compound; symmetry; case; method; remark; result
TaPd; P4/nmm, No. 129; -; r²SCAN; -; "electric field gradient Vzz at Ta 6.12 ×10²¹ V/m²; Ta-site field-gradient asymmetry parameter 0.00; magnitude of e²qQ/h at the Ta site 469 MHz; highest NQR transition frequency for Ta 100 MHz"
ZnNpO₄; Cmmm, No. 65; -; r²SCAN; -; CBM effective mass 3.50 m0
TlRuTeO6; P312; -; r²SCAN; -; "energy above the convex hull 24 meV/atom; energy of cohesion 4.11 eV atom⁻¹; mass per unit volume 6.07 g/cm3; spin-orbit-corrected formation energy per atom -1.000 eV atom⁻¹"
Li2Zn2TeO6; C2/m; -; r²SCAN; -; "modulus of rigidity 39 GPa; elastic modulus 103 GPa"
CsCo₂P₂; I4/mmm, No. 139; under uniaxial strain of +0.8% in the [001] direction; HSE06; -; lowest zone-center optical phonon frequency (negative if imaginary) 70.52 cm^-1
CuBS₂; P2₁, No. 4; -; r²SCAN; -; "highest longitudinal piezoelectric constant e 0.85 C/m²; maximum longitudinal piezoelectric strain coefficient 15.6 pC/N; maximum shear piezoelectric coefficient d 36.0 pC/N; magnitude of dh 8.2 pC/N; effective g33 along the optimum direction 149 mV m/N; square of the maximum thickness-mode electromechanical coupling factor 7.2 %"
ErAs; Fm-3m; -; r²SCAN; -; "C_abs/V of a small sphere in water (400–700 nm) 12 μm²/μm³; C_abs/V of a small sphere in water (700–1350 nm) 3.8 μm²/μm³"
SrIn₅Ga; P4/mmm, No. 123; -; r²SCAN; -; "ħω_p 5.92 eV; rms Fermi velocity ⟨v_F²⟩^(1/2) 10.7 ×10⁵ m/s; interconnect figure of merit ρλ 16.0 ×10⁻¹⁶ Ω m²; minimum plasma frequency 5.73 eV; largest intraband plasma frequency 6.01 eV; product of bulk resistivity and mean free path (ρ0λ) along the optimal axis 15.6 ×10⁻¹⁶ Ω m²"
MgCrF₆; R3̄, No. 148; -; r2SCAN+U; -; "energy cost of F₂ loss 2.37 eV per molecule; first-step weight loss due to F₂ release 10 %"
Cs₂SiB₄O₉; C2, No. 5; -; r²SCAN; -; splitting of the top two valence bands 0.41 eV
Er3CuSnS7; P63; N on S's site, site 2b at 1/3 2/3 0.82; r2SCAN with HSE06 band edges; further charges may be stable; "ZPL position for electron capture by a center of charge 0 1.66 eV; reorganisation energy λ for electron capture by a centre of charge 0 0.40 eV; average phonon energy for electron capture in charge state 0 24 meV; HR factor S, lower limit (e⁻ capture, charge state 0) 16.6; classical barrier for electron capture by multiphonon emission at a center of charge 0 0.98 eV; peak emission energy Eem for electron capture at charge 0 (if radiative) 1.26 eV"
ZrPdAgSn; F-43m; -; r²SCAN; -; lowest zone-center optical phonon frequency (negative if imaginary) 94.02 cm^-1